ordered W₀.₈Mo₀.₂C in Cm by DFT-PBEsol -> unit cell volume (20 atoms) 205.8 Å³, volume per atom 10.29 Å³
Cd₂PI in R3m by PET-OMat-S+D3(BJ) (machine-learned potential) -> cell volume (hexagonal axes) 374.4 Å³, number of formula units Z 3
Zn₂Ca₂As₂S in R3̄m by r²SCAN+rVV10 -> volume of the conventional unit cell (hexagonal axes, 21 atoms) 445.8 Å³, volume per atom 21.23 Å³
GaAlO₃ (gallium aluminum oxide) in R3c by DFT-PBE -> unit-cell volume (hexagonal axes, Z = 6) 282.0 Å³, volume per atom 9.400 Å³
Cu₂InGaSe₄ (copper indium gallium selenide) in I4̄2m by PET-OMat-S (machine-learned potential) -> unit cell volume 382.6 Å³, number of formula units Z 2, volume per atom 23.91 Å³
Cd₂GeSiP₄ in I4̄ by DFT-HSE06 -> unit cell volume 349.1 Å³, number of formula units Z 2
Co₂Na₃SbO₆ in C2/m by DFT-HSE06 -> unit cell volume 266.4 Å³, number of atoms in the cell 24, volume per atom 11.10 Å³
Al₂S₃ (aluminum sulfide) in Cc by DFT-r2SCAN -> unit cell volume (Z = 4) 438.2 Å³